Calculated properties

[r2SCAN] Sr2AgNbO6 in P21/c: unit cell volume (Z = 2) = 268.0 Å³
[r2SCAN] BaHf4N6 in Cmcm: unit cell volume = 596.2 Å³, number of formula units Z = 4, volume per atom = 13.55 Å³
[SevenNet-l3i5 (machine-learned potential)] MgZn3Se4 in P3m1: unit cell volume = 196.1 Å³, number of formula units Z = 1
[PET-OMat-S (machine-learned potential)] NiWP2 in P63/mmc: unit cell volume (8 atoms) = 109.2 Å³
[r2SCAN] RbErBeF6 in P21/m: unit cell volume = 241.2 Å³, number of formula units Z = 2
[SevenNet-l3i5 (machine-learned potential)] ZnAl2S2TeSe in P1: unit cell volume (Z = 1) = 174.2 Å³
[PBE] Ti2CuAl3 in Cm: unit cell volume = 184.1 Å³, number of atoms in the cell = 12, volume per atom = 15.35 Å³
[MACE-MPA-0+D3(BJ) (machine-learned potential)] BaAl2SnO6 in R32: unit cell volume (hexagonal axes) = 340.7 Å³, number of atoms in the cell = 30
[r2SCAN] Sc3IrIn3Si2 in P-62m: unit cell volume (9 atoms) = 175.8 Å³, volume per atom = 19.53 Å³
[SevenNet-0 (machine-learned potential)] Ca2Ta2Ni11Pd in I4/mmm: unit cell volume (Z = 2) = 434.8 Å³, volume per atom = 13.59 Å³
[HSE06] SrYCuSe3 in Cmcm: unit cell volume (24 atoms) = 589.7 Å³
[r2SCAN] Mn4Fe2Si2B in Amm2: unit cell volume = 208.6 Å³, number of formula units Z = 2
[r2SCAN] Mo2GaB in P63/mmc: unit cell volume (Z = 2) = 108.2 Å³
[HSE06] Mn4Rh4BiSb3 in P-43m: unit cell volume (Z = 1) = 234.2 Å³, volume per atom = 19.51 Å³
[PBEsol] ZnTiF6 in P-31c: unit cell volume = 201.1 Å³, number of atoms in the cell = 16, volume per atom = 12.57 Å³
[r2SCAN+rVV10] Bi2PoSe2 in R-3m: unit cell volume (hexagonal axes) = 474.9 Å³, number of formula units Z = 3
[PBEsol] Y8Ir in P-3m1: unit cell volume (9 atoms) = 270.9 Å³
[PBE] B1 BaS: unit cell volume (Z = 4) = 267.6 Å³
[PBEsol] Mg4STe3 in R3m: unit cell volume (hexagonal axes) = 730.0 Å³, number of formula units Z = 3
[PBEsol] GeBiInSe4 in I-4m2: unit cell volume = 361.0 Å³, number of formula units Z = 2
[r2SCAN] TiNbN2 in I41/amd: unit cell volume (16 atoms) = 162.6 Å³
[r2SCAN+rVV10] C16H6O8Zn2 in C2/c: unit cell volume = 1463 Å³, number of atoms in the cell = 128
[PBEsol] BaSe2 in I4/mmm: unit cell volume = 190.9 Å³, number of atoms in the cell = 6
[AM05] PdPtSi2 in Pmc21: unit cell volume (Z = 2) = 116.9 Å³
[r2SCAN+U] Ba6Mg2MnHfMo2O18 in I4/mmm: unit cell volume = 796.2 Å³, number of formula units Z = 2, volume per atom = 13.27 Å³
[LDA] CsSnFBr2 in P21/m: unit cell volume = 283.8 Å³, number of formula units Z = 2, volume per atom = 28.38 Å³
[r2SCAN] Cs4CdFeF8 in Cmmm: unit cell volume (Z = 2) = 566.0 Å³, volume per atom = 20.22 Å³
[r2SCAN+rVV10] Sc7Zr2S11 in P-1: unit cell volume (Z = 1) = 379.2 Å³
[r2SCAN+U] Li3Co2O5 in P-1: unit cell volume = 159.6 Å³, number of atoms in the cell = 20, volume per atom = 7.980 Å³
[PET-MAD-S 1.6 (machine-learned potential)] RaSr2S3 in P-3m1: unit cell volume = 181.0 Å³, number of atoms in the cell = 6, volume per atom = 30.17 Å³
[PET-OMat-S (machine-learned potential)] NbW2Mo in Pmmm: unit cell volume (4 atoms) = 66.09 Å³
[r2SCAN] La2P in I41/amd: unit cell volume (Z = 4) = 410.9 Å³